According to r²SCAN+rVV10, CaYAsSe [R3m] (for T = 600 K) has a lattice thermal conductivity (a) of 4.9 W/(m K), a lattice thermal conductivity (b) of 4.9 W/(m K) and a lattice thermal conductivity (c) of 3.3 W/(m K).

According to r2SCAN, GdLu₃S₆ [P2₁/m] (for T = 300 K) has a lattice thermal conductivity of 3.3 W/(m K), an isotopically pure lattice thermal conductivity of 3.3 W/(m K), a lattice thermal conductivity in 100 nm grains of 2.2 W/(m K), a lattice thermal diffusivity of 1.9 mm²/s, an isochoric heat capacity of 1.72 MJ/(m³ K) and a heat capacity weighted anharmonic linewidth percent of frequency of 1.7.